DFT results

Ag2 Cl8 Fe1 Na4 (No. 139) by r²SCAN+rVV10 => formation energy -1.55 eV atom⁻¹
ordered TiCuGe0.5Si0.5As (No. 115) by r²SCAN => formation energy -0.48 eV atom⁻¹
Ba2 Mo2 N5 (No. 12) by r²SCAN => formation energy -0.86 eV atom⁻¹
tetragonal barium titanium oxide by revTPSS => formation energy -3.19 eV atom⁻¹; vs measured: formation enthalpy = -1659.8 kJ/mol (298 K)
LuPd3 (Pm-3m) by BEEF-vdW => formation energy -0.88 eV atom⁻¹
Ge2 Pt2 Sn1 (No. 12) by r²SCAN => formation energy -0.39 eV atom⁻¹
Nb2 O7 Pb1 Rb2 (No. 44) by r²SCAN => formation energy -2.48 eV atom⁻¹
Ni1 Pt2 Ru5 (No. 12) by SOGGA11 (remark: doubtful: it includes the strain energy of another functional's geometry) => formation energy 0.09 eV atom⁻¹
Ca3 S1 Se2 (No. 71) by r²SCAN => formation energy -2.37 eV atom⁻¹
C4 Hf6 Pb3 (No. 194) by r²SCAN => formation energy -0.77 eV atom⁻¹
Cr1 Ir4 Ti8 V3 (No. 221) by OFR2 (remark: doubtful: it includes the strain energy of another functional's geometry) => formation energy -0.59 eV atom⁻¹
Co2 Cu2 La5 (No. 46) by r²SCAN => formation energy 0.01 eV atom⁻¹
Au1 Cu3 Sc1 Sn1 (No. 160) by GAM (remark: doubtful: it relaxed to a cell whose proportions differ from the given one's by over 8%) => formation energy -0.20 eV atom⁻¹
Ag2 Ca5 Pt2 (No. 64) by r²SCAN => formation energy -0.60 eV atom⁻¹
Ca2 Li1 N2 Ni1 (No. 115) by r²SCAN => formation energy -0.74 eV atom⁻¹
Y3CuGa2Al3 (P-62m) by HSE06 (remark: doubtful: it includes the strain energy of another functional's geometry) => formation energy -0.68 eV atom⁻¹
Br1 Cs2 I3 Sn1 (No. 107) by r²SCAN => formation energy -1.44 eV atom⁻¹
Pt2 Sn1 Y1 (No. 194) by GGA-PBEsol => formation energy -1.02 eV atom⁻¹
C4 Cr3 Li2 O18 Sc3 (No. 2) by HSE06 => formation energy -2.33 eV atom⁻¹
K2 Pt1 Se2 (No. 71) by r²SCAN+rVV10 => formation energy -1.06 eV atom⁻¹
Ni2 Ti13 (No. 2) by PET-OMat-S (machine-learned potential) => formation energy -0.08 eV atom⁻¹
Hf1 N2 O1 Ti1 (No. 107) by LDA (remark: doubtful: it includes the strain energy of another functional's geometry) => formation energy -2.42 eV atom⁻¹
Pt5 Ta1 (No. 12) by r²SCAN+rVV10 => formation energy -0.57 eV atom⁻¹
La2CoPt3Ge4 (P-4m2), spins ferromagnetic by optB86b-vdW (remark: doubtful: it includes the strain energy of another functional's geometry) => formation energy -0.88 eV atom⁻¹
BaZnO2 (P3121) by GGA-PBEsol => formation energy -2.10 eV atom⁻¹
Mo1 Se1 Te1 (No. 44) by LDA (remark: doubtful: it includes the strain energy of another functional's geometry) => formation energy -0.49 eV atom⁻¹
MnHfSnO6 (P42nm) by r²SCAN+U => formation energy -2.50 eV atom⁻¹
Si13C (Imm2) by mBEEF => formation energy 0.09 eV atom⁻¹
Hf3 Mo1 N6 Sc2 (No. 12) by r²SCAN => formation energy -1.84 eV atom⁻¹
Ce1 O2 Pm1 Te1 (No. 107) by r²SCAN => formation energy -3.21 eV atom⁻¹
LiHSeO3 (P212121) by r²SCAN => formation energy -1.31 eV atom⁻¹; vs measured: LiHSeO3 (phase not stated): formation enthalpy = -817.85 kJ/mol (single crystal, 298.15 K, solution calorimetry)
Al2 B2 Ga1 P5 (No. 44) by BEEF-vdW (remark: doubtful: it includes the strain energy of another functional's geometry) => formation energy -0.30 eV atom⁻¹